Computed values

formula, space group, system, functional, remark, result
ZnIn₂Se₂S₂, "P1, triclinic", hole trapped by its own lattice distortion, r2SCAN+rVV10, no self-trapped carrier was found, trapping energy 0.00 eV
ordered HgGeAs₀.₅P₁.₅, "C2, monoclinic", hole trapped by its own lattice distortion, DFT-r2SCAN, no self-trapped carrier was found, trapping energy 0.00 eV
2H-MoTe₂, -, excess electron self-trapped as a small polaron, r2SCAN+rVV10, no self-trapped carrier was found, trapping energy 0.00 eV
In₆MoO₁₂, "R3̄, rhombohedral", excess electron self-trapped as a small polaron, DFT-r2SCAN, -, trapping energy 0.64 eV; level below conduction band 1.54 eV; distortion energy 0.90 eV
corundum-type Mg₄Nb₂O₉, -, hole trapped by its own lattice distortion, DFT-r2SCAN, -, trapping energy 0.83 eV; level above valence band 2.19 eV; distortion energy 1.36 eV; hopping barrier 0.27 eV
ordered AgSn₀.₅Ge₀.₅S₂, "Pmn2₁, orthorhombic", hole trapped by its own lattice distortion, DFT-r2SCAN, no self-trapped carrier was found, trapping energy 0.00 eV
C₆H₄Ag₂N₈, "Pna2₁, orthorhombic", hole trapped by its own lattice distortion, r2SCAN+rVV10, -, trapping energy 0.60 eV; level above valence band 1.36 eV; distortion energy 0.76 eV; hopping barrier 0.28 eV
C₁₇H₁₅CdNO₆, "C2/c, monoclinic", excess electron self-trapped as a small polaron, r2SCAN+rVV10, the carrier may be free, trapping energy 0.28 eV; level below conduction band 0.57 eV; distortion energy 0.29 eV
CuAu-ordered GaAlAs2, P-4m2, self-trapped hole, DFT-r2SCAN, no self-trapped carrier was found, trapping energy 0.00 eV
ν-SmBO₃, -, excess electron self-trapped as a small polaron, DFT-r2SCAN, -, trapping energy 0.92 eV; level below conduction band 3.25 eV; distortion energy 2.33 eV
ordered ZnSnAs₀.₅P₁.₅, "C2, monoclinic", excess electron self-trapped as a small polaron, DFT-r2SCAN, no self-trapped carrier was found, trapping energy 0.00 eV
MgGa2Se2S2, R-3m, self-trapped electron, r2SCAN+rVV10, no self-trapped carrier was found, trapping energy 0.00 eV
Ba₃HfF₁₀, "Cmcm, orthorhombic", excess electron self-trapped as a small polaron, DFT-r2SCAN, -, trapping energy 1.39 eV; level below conduction band 3.00 eV; distortion energy 1.61 eV
thortveitite-type In₂Si₂O₇, -, hole trapped by its own lattice distortion, DFT-r2SCAN, -, trapping energy 0.91 eV; level above valence band 2.24 eV; distortion energy 1.33 eV; hopping barrier 0.40 eV
LaSiP₃, "P2₁/c, monoclinic", excess electron self-trapped as a small polaron, DFT-r2SCAN, no self-trapped carrier was found, trapping energy 0.00 eV
Ba3Sn2, P43212, self-trapped hole, DFT-r2SCAN, no self-trapped carrier was found, trapping energy 0.00 eV
Au₂O(SeO₃)₂, "Pba2, orthorhombic", hole trapped by its own lattice distortion, r2SCAN+rVV10, -, trapping energy 0.26 eV; level above valence band 0.57 eV; distortion energy 0.31 eV; hopping barrier 0.09 eV
CuMg₂InS₄, "I4̄2m, tetragonal", hole trapped by its own lattice distortion, DFT-r2SCAN, -, trapping energy 0.06 eV
ethylene glycol (C₂H₆O₂), -, excess electron self-trapped as a small polaron, r2SCAN+rVV10, no self-trapped carrier was found, trapping energy 0.00 eV
Mg₃TeSe₂, "Cc, monoclinic", hole trapped by its own lattice distortion, r2SCAN+rVV10, -, trapping energy 0.22 eV; level above valence band 0.73 eV; distortion energy 0.51 eV
BiPS4, Ibca, self-trapped electron, r2SCAN+rVV10, no self-trapped carrier was found, trapping energy 0.00 eV
Ca2Pb, Pnma, self-trapped hole, DFT-r2SCAN, no self-trapped carrier was found, trapping energy 0.00 eV
PtIn6Ge2O9, Fm-3m, self-trapped electron, DFT-r2SCAN, no self-trapped carrier was found, trapping energy 0.00 eV
ScO₂, "C2/m, monoclinic", hole trapped by its own lattice distortion, DFT-r2SCAN, -, trapping energy 0.62 eV; level above valence band 1.65 eV; distortion energy 1.03 eV; hopping barrier 0.20 eV
La3ZnAlS7, P63, self-trapped electron, DFT-r2SCAN, -, trapping energy 0.34 eV; level below conduction band 1.63 eV; distortion energy 1.29 eV; hopping barrier 0.10 eV
Te₂Se, "P6₃mc, hexagonal", hole trapped by its own lattice distortion, r2SCAN+rVV10, no self-trapped carrier was found, trapping energy 0.00 eV
Cu2CdSiSe4, Pmn21, self-trapped hole, DFT-r2SCAN, no self-trapped carrier was found, trapping energy 0.00 eV
CuNbO3, C2/m, self-trapped electron, DFT-r2SCAN, -, trapping energy 0.23 eV
Tl₂HfSe₃, "P2₁/m, monoclinic", excess electron self-trapped as a small polaron, r2SCAN+rVV10, no self-trapped carrier was found, trapping energy 0.00 eV
Cd3(AsO4)2, P21/c, self-trapped electron, DFT-r2SCAN, no self-trapped carrier was found, trapping energy 0.00 eV
forsterite (Mg2SiO4), Pnma, self-trapped electron, DFT-r2SCAN, no self-trapped carrier was found, trapping energy 0.00 eV
TaRuSb, F-43m, self-trapped hole, DFT-r2SCAN, no self-trapped carrier was found, trapping energy 0.00 eV